Computed values

Zn$_3$N$_2$ (Pnma) / r2SCAN / unit cell volume 218.2 Å³ / number of formula units Z 4
AlPt$_3$Sc (Cmmm) / r2SCAN / unit cell volume (Z = 4) 310.4 Å³ / volume per atom 15.52 Å³
ordered YIn$_{0.5}$Ga$_{0.5}$O$_3$ (P-6m2) / MACE-MPA-0 (machine-learned potential) / unit cell volume 137.3 Å³ / number of atoms in the cell 10
SnPb$_7$S$_8$ (Fm-3m) / PBEsol / unit cell volume (Z = 4) 1629 Å³
Au$_8$GeAs$_{15}$ (P1) / r2SCAN / unit cell volume (Z = 1) 542.4 Å³
Al$_5$LiP$_4$Te$_2$ (Pmc2$_1$) / r2SCAN / unit cell volume (24 atoms) 556.3 Å³
Ti$_3$ZnN$_2$ (P6$_3$/mmc) / r2SCAN / unit cell volume 142.3 Å³ / number of formula units Z 2
Zr$_2$MgO$_5$ (C2/c) / r2SCAN / unit cell volume 382.1 Å³ / number of atoms in the cell 32
CaPd2AsP3 (Imm2) / BEEF-vdW / unit cell volume 288.6 Å³ / number of formula units Z 2 / volume per atom 20.61 Å³
ordered Cd$_{0.8}$Zn$_{0.2}$Se (I-4m2) / PBEsol / unit cell volume (20 atoms) 539.8 Å³ / volume per atom 26.99 Å³
hexagonal close-packed Lu / r2SCAN+rVV10 / unit cell volume (2 atoms) 57.58 Å³ / volume per atom 28.79 Å³
Fe$_4$ZrYSi$_4$ (P4/mmm) / r2SCAN / unit cell volume (Z = 1) 149.3 Å³